Calculated properties

With r2SCAN+U, we obtain for BaSrFe2O6 (No. 123) a conventional cell volume (10 atoms) of 119.2 Å³.

Calculations on SrMgZn2Ge2 (No. 164) with GGA-PBEsol yield a conventional cell volume of 121.0 Å³ and a number of formula units Z of 1.

Calculations on Cd2HgSeTe2 (Cm) with DFT-LDA yield a conventional cell volume of 375.9 Å³ and a number of atoms in the cell of 12.

With GGA-PBEsol, we obtain for PtNi4Zn5 (No. 12) a conventional cell volume (Z = 2) of 241.4 Å³.

With r²SCAN, we obtain for MgCdSn2As4 (No. 82) a conventional cell volume (16 atoms) of 447.9 Å³ and a volume per atom of 27.99 Å³.

With HSE, we obtain for Cu3AgSi2S2Se4 (P1) a conventional cell volume of 248.9 Å³ and a number of atoms in the cell of 12.

With N12, we obtain for Cs2CaCdBi2 (No. 115) a conventional cell volume (Z = 1) of 249.1 Å³ and a volume per atom of 41.51 Å³.

Calculations on RbAgCeBr5 (No. 15) with r2SCAN+U yield a conventional cell volume (32 atoms) of 1232 Å³.

With r²SCAN, we obtain for LiY2O3 (Immm) a conventional cell volume (12 atoms) of 142.3 Å³ and a volume per atom of 11.86 Å³.

Calculations on W3SeS4Te (No. 8) with r2SCAN+D3(BJ) yield a conventional cell volume of 357.5 Å³ and a number of formula units Z of 2.

Calculations on Pd2CuSn4 (No. 166) with GGA-PBEsol yield a conventional cell volume (hexagonal axes) of 429.3 Å³ and a number of atoms in the cell of 21.

With r²SCAN, we obtain for Cu5Sn2Te7 (C2) a conventional cell volume of 784.8 Å³ and a number of formula units Z of 2.